DFT results

CsYGeCl6 in P312; r2SCAN+rVV10; mean Bader atomic volume of cesium 39.4 Å3; mean Bader atomic volume of yttrium 14.0 Å3; mean Bader atomic volume of germanium 16.3 Å3; mean Bader atomic volume of chlorine 34.7 Å3
Cu₂SeBr₃ in C2/m, no. 12; r2SCAN+rVV10; mean Bader atomic volume of copper 14.0 Å3; mean Bader atomic volume of selenium 24.3 Å3; mean Bader atomic volume of bromine 34.2 Å3
ZrP2O7 in Pnnm; r²SCAN; mean Bader atomic volume of zirconium 10.0 Å3; mean Bader atomic volume of phosphorus 2.7 Å3; mean Bader atomic volume of oxygen 17.5 Å3
CaVSiO₅ in C2/c, no. 15; r2SCAN+U; mean Bader atomic volume of calcium 11.7 Å3; mean Bader atomic volume of vanadium 6.8 Å3; mean Bader atomic volume of silicon 2.8 Å3; mean Bader atomic volume of oxygen 13.7 Å3
Cs₃NaNp₂O₉ in P3̄m1, no. 164; r²SCAN; mean Bader atomic volume of cesium 30.3 Å3; mean Bader atomic volume of sodium 9.7 Å3; mean Bader atomic volume of neptunium 13.5 Å3; mean Bader atomic volume of oxygen 15.2 Å3
NaTi₃Bi₅ in P6/mmm, no. 191; r2SCAN+rVV10; mean Bader atomic volume of sodium 13.4 Å3; mean Bader atomic volume of titanium 12.9 Å3; mean Bader atomic volume of bismuth 40.7 Å3
C₁₀H₁₆ClNO₄ in P2₁/m, no. 11; r2SCAN+rVV10; mean Bader atomic volume of carbon 10.0 Å3; mean Bader atomic volume of hydrogen 6.1 Å3; mean Bader atomic volume of oxygen 15.8 Å3; mean Bader atomic volume of nitrogen 12.2 Å3; mean Bader atomic volume of chlorine 5.3 Å3
C₁₂H₁₁BrN₂O₂ in P1̄, no. 2; r2SCAN+rVV10; mean Bader atomic volume of carbon 9.3 Å3; mean Bader atomic volume of hydrogen 6.1 Å3; mean Bader atomic volume of oxygen 15.9 Å3; mean Bader atomic volume of nitrogen 17.6 Å3; mean Bader atomic volume of bromine 33.7 Å3
LiNd₂HO₃ in Immm, no. 71; r²SCAN; mean Bader atomic volume of lithium 2.5 Å3; mean Bader atomic volume of neodymium 16.0 Å3; mean Bader atomic volume of oxygen 13.2 Å3; mean Bader atomic volume of hydrogen 7.4 Å3
NaTl₂InBr₆ in R3̄, no. 148; r2SCAN+rVV10; mean Bader atomic volume of sodium 9.3 Å3; mean Bader atomic volume of thallium 33.7 Å3; mean Bader atomic volume of indium 14.8 Å3; mean Bader atomic volume of bromine 37.3 Å3
MgZrO3 in R-3; r²SCAN; mean Bader atomic volume of magnesium 4.9 Å3; mean Bader atomic volume of zirconium 10.2 Å3; mean Bader atomic volume of oxygen 14.3 Å3
Cr3GaC2 in P63/mmc; r²SCAN; mean Bader atomic volume of chromium 9.1 Å3; mean Bader atomic volume of gallium 17.9 Å3; mean Bader atomic volume of carbon 10.2 Å3
TiCoPdAl in F4̄3m, no. 216; r²SCAN; mean Bader atomic volume of titanium 9.6 Å3; mean Bader atomic volume of cobalt 16.2 Å3; mean Bader atomic volume of palladium 22.0 Å3; mean Bader atomic volume of aluminum 7.7 Å3
Y₂MgIn in P4/mmm, no. 123; r²SCAN; mean Bader atomic volume of yttrium 20.6 Å3; mean Bader atomic volume of magnesium 27.3 Å3; mean Bader atomic volume of indium 38.9 Å3
beta-Li₃Sb; r²SCAN; mean Bader atomic volume of lithium 3.9 Å3; mean Bader atomic volume of antimony 58.3 Å3
C₁₈H₁₄ClN₃O₃ in P1̄, no. 2; r2SCAN+rVV10; mean Bader atomic volume of carbon 9.3 Å3; mean Bader atomic volume of hydrogen 4.9 Å3; mean Bader atomic volume of oxygen 17.4 Å3; mean Bader atomic volume of nitrogen 18.0 Å3; mean Bader atomic volume of chlorine 31.6 Å3